{"formula": "La3GaI3", "sg": "I4132", "xc": "r2SCAN+rVV10", "conventional cell volume [Å³]": 2054, "number of formula units Z": 8}
{"formula": "W2V3C5", "sg": "P-6m2", "xc": "r2SCAN", "unit cell volume [Å³]": 97.33, "number of atoms in the cell": 10}
{"formula": "Ni3(PO4)2 (trinickel bis(orthophosphate))", "sg": "P2_1/c, no. 14", "xc": "r2SCAN+U", "cell volume [Å³]": 309.1, "number of atoms in the cell": 26}
{"formula": "uranium copper arsenide (U2Cu4As5)", "sg": "I4/mmm, no. 139", "xc": "r2SCAN", "unit-cell volume (22 atoms) [Å³]": 390.4, "volume per atom [Å³]": 17.75}
{"formula": "Cs3H2F", "sg": "Immm, no. 71", "xc": "PET-MAD-S 1.6 (machine-learned potential)", "unit cell volume [Å³]": 360.8, "number of atoms in the cell": 12}
{"formula": "Ba6Ru2N6O", "sg": "R-3", "xc": "r2SCAN", "cell volume (hexagonal axes, 45 atoms) [Å³]": 971.9, "volume per atom [Å³]": 21.60}
{"formula": "W4ReMo3Sn4 intermetallic", "sg": "Amm2, no. 38", "xc": "HSE06", "volume of the conventional unit cell [Å³]": 439.6, "number of formula units Z": 2, "volume per atom [Å³]": 18.32}
{"formula": "GeSi5C2", "sg": "Amm2, no. 38", "xc": "PBEsol", "conventional cell volume [Å³]": 239.5, "number of atoms in the cell": 16}
{"formula": "zirconium tin sulfide (ZrSnS4)", "sg": "P2/m, no. 10", "xc": "LDA", "unit cell volume (Z = 1) [Å³]": 128.2}
{"formula": "ZrCoBi intermetallic", "sg": "F-43m, no. 216", "xc": "r2SCAN", "conventional cell volume [Å³]": 236.4, "number of formula units Z": 4}
{"formula": "praseodymium copper germanide (PrCu2Ge2)", "sg": "I4/mmm, no. 139", "xc": "PBEsol+U", "cell volume V [Å³]": 171.8, "number of atoms in the cell": 10, "volume per atom [Å³]": 17.18}
{"formula": "WMo2 intermetallic", "sg": "Fmmm, no. 69", "xc": "SevenNet-0 (machine-learned potential)", "unit cell volume [Å³]": 192.7, "number of formula units Z": 4}
{"formula": "barium gallium silicide (BaGaSi)", "sg": "P-6m2, no. 187", "xc": "HSE06", "unit cell volume (3 atoms) [Å³]": 80.18}
{"formula": "WBSe3", "sg": "R3m, no. 160", "xc": "HSE06+D3", "unit cell volume (hexagonal axes, Z = 6) [Å³]": 526.5}
{"formula": "gallium chromium selenide (GaCrSe2)", "sg": "R-3m, no. 166", "xc": "r2SCAN+rVV10", "cell volume V (hexagonal axes) [Å³]": 241.6, "number of formula units Z": 3}
{"formula": "Sn4GeSi3", "sg": "Pm, no. 6", "xc": "PBE", "volume of the conventional unit cell [Å³]": 226.8, "number of atoms in the cell": 8}
{"formula": "Li4BaZn", "sg": "Cmmm", "xc": "r2SCAN", "unit cell volume [Å³]": 310.8, "number of formula units Z": 2}
{"formula": "thorium copper antimonide (ThCu5Sb3)", "sg": "P6_3/mmc, no. 194", "xc": "r2SCAN+rVV10", "volume of the unit cell [Å³]": 361.6, "number of atoms in the cell": 18}
{"formula": "Sb2Se3 (diantimony triselenide)", "sg": "P2_1/m, no. 11", "xc": "HSE06", "unit cell volume [Å³]": 299.5, "number of formula units Z": 2}
{"formula": "titanium tantalum niobium nitride (TiTaNb2N4)", "sg": "P4mm, no. 99", "xc": "PBEsol", "conventional cell volume (8 atoms) [Å³]": 81.85, "volume per atom [Å³]": 10.23}
{"formula": "ruthenium nickel silicide (RuNi3Si8)", "sg": "P4/mmm, no. 123", "xc": "MACE-MPA-0 (machine-learned potential)", "cell volume V (12 atoms) [Å³]": 166.4}
{"formula": "GdBiSe3", "sg": "R3m", "xc": "r2SCAN+rVV10", "conventional cell volume (hexagonal axes, 15 atoms) [Å³]": 434.4}
{"formula": "Y2Ir2In intermetallic", "sg": "Immm, no. 71", "xc": "HISS", "volume of the conventional unit cell (Z = 2) [Å³]": 212.3, "volume per atom [Å³]": 21.23}
{"formula": "Ra3HfSn2O9", "sg": "P-3m1", "xc": "r2SCAN", "unit cell volume [Å³]": 221.0, "number of atoms in the cell": 15}
{"formula": "bismuth yttrium lutetium oxide (Bi3YLu2O9)", "sg": "P31m, no. 157", "xc": "SevenNet-0 (machine-learned potential)", "unit-cell volume (Z = 1) [Å³]": 216.3}
{"formula": "delafossite ScCuO2", "sg": "R-3m, no. 166", "xc": "CHGNet 0.3.0 (machine-learned potential)", "cell volume (hexagonal axes) [Å³]": 156.4, "number of atoms in the cell": 12, "volume per atom [Å³]": 13.03}
{"formula": "ZrSi5C6", "sg": "P3m1, no. 156", "xc": "PET-OMat-S (machine-learned potential)", "conventional cell volume [Å³]": 137.4, "number of formula units Z": 1}
{"formula": "niobium vanadium antimonide (Nb2VSb)", "sg": "P4_2/mmc, no. 131", "xc": "r2SCAN", "unit cell volume (Z = 2) [Å³]": 139.8, "volume per atom [Å³]": 17.48}
{"formula": "ScCoNi2", "sg": "P63/mmc", "xc": "r2SCAN", "unit-cell volume (24 atoms) [Å³]": 301.9}
{"formula": "L12 MnNi3", "sg": "Pm-3m", "xc": "PBEsol", "volume of the unit cell [Å³]": 43.05, "number of formula units Z": 1}
{"formula": "delafossite copper indium oxide", "xc": "revPBE", "cell volume (hexagonal axes, 12 atoms) [Å³]": 177.5}
{"formula": "zinc mercury telluride (ZnHg5Te6)", "sg": "P1, no. 1", "xc": "PBEsol", "volume of the conventional unit cell (12 atoms) [Å³]": 350.9}